Simulation summary

- barium aluminum titanium telluride (Ba₂AlTiTe₅) [Cmc2₁]: r2SCAN+rVV10 Ba 5p PDOS per atom integrated over occupied states 6.0, centroid of the occupied Ba 5p PDOS (E_VBM = 0) -13.49 eV, Al 3p PDOS per atom integrated over occupied states 1.9, Ti 3d PDOS per atom integrated over occupied states 2.7, centroid of the occupied Ti 3d PDOS (E_VBM = 0) -1.56 eV, Te 5s PDOS per atom integrated over occupied states 1.8
- BSi₂P [I-42d]: PET-OMAD-S (machine-learned potential) (remark: without LO-TO splitting) maximum zone-center phonon frequency (no LO-TO splitting) 765 cm-1
- LaNi₃Rh₂ intermetallic [Cmmm]: DFT-r2SCAN unscreened plasma energy of the conduction electrons 4.25 eV, minimum unscreened plasma energy over polarizations 4.03 eV, lowest plasmon frequency 9.73 eV, plasmonic quality factor −ε1/ε2 at 633 nm 0.48, absorptance averaged over the solar spectrum in the opaque limit 33 %, fraction of daylight transmitted by a 10-nm-thick film 20 %
- cobalt gallium chromium sulfide (CoGaCr₄S₈) [F-43m]: DFT-r2SCAN VB1–VB2 splitting in the spin channel of the VBM 0.43 eV
- cadmium zirconium oxide (Cd₂ZrO₄) [Pbam], fixed Ca₂ZrO₄ cell: DFT-PBEsol minimum optical phonon frequency ω_min at the Γ point (imaginary modes negative) 61.23 cm-1, mean electronic dielectric constant ε∞ 5.531, isotropically averaged refractive index n(λ → ∞) 2.352
- VRuIrPt intermetallic [Pmmm], fixed VFeIrPt cell: DFT-PBEsol minimum optical phonon frequency ω_min at the Γ point (imaginary modes negative) 92.73 cm-1
- ScZr2Pd3 [P4/mmm]: DFT-r2SCAN interband imaginary permittivity ε″ at 3 eV 5.4, interband imaginary permittivity ε″ at 5 eV 13
- WCo₂Ni intermetallic [P4/mmm]: DFT-PBEsol minimum optical phonon frequency ω_min at the Γ point (imaginary modes negative) 138.5 cm-1
- In0.0625Ga0.9375As/Al0.3125Ga0.6875As on GaAs(001): HSE06 with spin–orbit coupling conduction band offset (Al₀.₃₁₂₅Ga₀.₆₈₇₅As relative to In₀.₀₆₂₅Ga₀.₉₃₇₅As) 0.318 eV, valence band offset (In₀.₀₆₂₅Ga₀.₉₃₇₅As relative to Al₀.₃₁₂₅Ga₀.₆₈₇₅As) 0.209 eV, calculated bandgap of In₀.₀₆₂₅Ga₀.₉₃₇₅As 1.19 eV, calculated bandgap of Al₀.₃₁₂₅Ga₀.₆₈₇₅As 1.72 eV
- BaGeF₆ [Fm-3m]: DFT-r2SCAN distance to the convex hull 81 meV atom⁻¹, cohesive energy 4.69 eV atom⁻¹, ρ 3.18 g/cm³ [measured: BaGeF6 (R-3m): density = 4.56 g/cm³]
- Mn2(PO4)F [C2/c]: r2SCAN+U and HSE06 max. polar LO freq. 1133 cm-1
- barium titanium oxide (BaTi₄O₉) [Pmmn]: DFT-r2SCAN Ba 5p PDOS per atom integrated over occupied states 5.9, centroid of the occupied Ba 5p PDOS (E_VBM = 0) -10.80 eV, Ti 3d PDOS per atom integrated over occupied states 2.0, centroid of the occupied Ti 3d PDOS (E_VBM = 0) -3.00 eV, O 2p PDOS per atom integrated over occupied states 4.9, centroid of the occupied O 2p PDOS (E_VBM = 0) -2.14 eV
- TlPb₂LaSnSe₅(10-17) [R3m]: DFT-r2SCAN surface formation energy 0.3 J/m²
- BGa₂As₂Sb [P3m1]: DFT-PBEsol elastic stiffness constant C13 33.48 GPa, elastic stiffness constant C33 175.2 GPa, elastic stiffness constant C44 44.72 GPa, Poisson's ratio (Voigt–Reuss–Hill average) 0.226, Vickers hardness predicted by an empirical model 7.888 GPa, longitudinal acoustic velocity (polycrystalline average) 5.156 km s⁻¹
- Cr on SiGe(001): r2SCAN with HSE06 band edges n-SBH 0.641 eV, p-SBH 0.393 eV
- Sr₂La₂Cr₃MoO₁₂ [C2/m]: r2SCAN+U and HSE06 total (electronic + ionic) dielectric constant 23
- NbV2Ga [P4/mmm]: DFT-r2SCAN average interband contribution to Im(ε) in the 800–2500 nm range 34
- Ag₂Ge₂O₇ [C2/c]: DFT-HSE06 calculated direct gap Eg^dir 1.86 eV
- ThFeAsN [P4/nmm], at 600 K: DFT-r2SCAN cubic anharmonic force as a percentage of the harmonic force at classical thermal displacements 21, percentage contribution of four-phonon processes to the scattering of heat-carrying phonons 20, tunnelling contribution as a percentage of thermal conductivity 2
- strontium magnesium bismuth antimonide (Sr₂MgBiSb) [Cmc2₁], O_Sb: r2SCAN+rVV10 with HSE06 band edges unpaired electron count at charge +1 0.00, unpaired electron count at charge 0 1, unpaired electron count at charge -1 0.00
- Tl3IrF6 [Immm]: DFT-r2SCAN average volume per atom 20 Å^3/atom
- gallium bismuth arsenide (Ga₈BiAs₇) [F-43m]: DFT-r2SCAN ΔEf -0.4 eV atom⁻¹
- Ca₅PdZn₄ intermetallic [P4/mmm]: DFT-r2SCAN unscreened plasma energy of the conduction electrons 5.36 eV, minimum unscreened plasma energy over polarizations 4.79 eV, lowest plasmon frequency 9.80 eV, plasmonic quality factor −ε1/ε2 at 633 nm 1.5, absorptance averaged over the solar spectrum in the opaque limit 29 %, fraction of daylight transmitted by a 10-nm-thick film 50 %
- RuPt₅ intermetallic [Cmmm]: DFT-r2SCAN (remark: without LO-TO splitting) maximum zone-center phonon frequency (no LO-TO splitting) 194 cm-1
- zirconium tantalum carbide (ZrTa₂C₃) [Immm]: DFT-r2SCAN mean Zr Bader volume 10.7 Å^3, mean Ta Bader volume 11.1 Å^3, mean C Bader volume 12.4 Å^3
- ErYO2(SeO4) [P21/c]: r2SCAN+rVV10 average volume per atom 13 Å^3/atom
- MnRuAl₃ intermetallic [I4mm]: DFT-r2SCAN modulus of rigidity 89 GPa, Young's modulus (Y) 221 GPa
- Sc₄SiGeS₂ [I-4m2]: DFT-PBEsol minimum optical phonon frequency ω_min at the Γ point (imaginary modes negative) 113.5 cm-1, phonon-limited basal-plane resistivity at 300 K 22.87 μΩ-cm, phonon-induced electrical resistivity in the c direction at 300 K 24.19 μΩ-cm, λe-ph 0.158, electronic MFP λe (T = 300 K) 14.86 nm
- quaternary Heusler TiFeCoAl: DFT-r2SCAN bulk elastic modulus 207 GPa
- Ag6Te2Se [C2/m], holes: r2SCAN with spin–orbit coupling (remark: The undoped crystal's own electrons and holes change the coefficient by 10 μV/K or more up to 10¹⁹ per cm³ at 300 K, up to 10²⁰ at 600 K and up to 10²⁰ at 900 K, and the second set's often at heavier doping and lower temperature too. Those values, of which some even have their sign reversed, hang on the gap, and on giving electrons and holes the same relaxation time. r2SCAN usually makes a gap too narrow. HSE06 gives these bands a gap of 0.07 eV) Seebeck coefficient S at T = 600 K and doping concentration 1e+18 cm⁻³ -46 μV/K, Seebeck coefficient S at T = 600 K and doping concentration 1e+19 cm⁻³ 31 μV/K, Seebeck coefficient S at T = 600 K and doping concentration 1e+20 cm⁻³ 167 μV/K, Seebeck coefficient S at T = 600 K and doping concentration 1e+21 cm⁻³ 71 μV/K
- potassium platinum oxide (KPtO₃) [R-3]: DFT-r2SCAN stiffness matrix element C15 8.1 GPa
- strontium yttrium copper selenide (SrYCuSe₃) [Cmcm]: r2SCAN with spin–orbit coupling intrinsic a-axis conductivity per unit relaxation time (σa/τ) at T = 600 K 2e-05 ×10¹⁸ per Ω m s, intrinsic a-axis conductivity per unit relaxation time (σa/τ) at T = 900 K 0.0029 ×10¹⁸ per Ω m s, undoped conductivity σ along lattice vector b divided by scattering time τ at 600 K 7.7e-06 ×10¹⁸ per Ω m s, undoped conductivity σ along lattice vector b divided by scattering time τ at 900 K 0.0011 ×10¹⁸ per Ω m s, intrinsic c-axis conductivity normalised by the relaxation time τ at 600 K 9.5e-06 ×10¹⁸ per Ω m s, intrinsic c-axis conductivity normalised by the relaxation time τ at 900 K 0.0013 ×10¹⁸ per Ω m s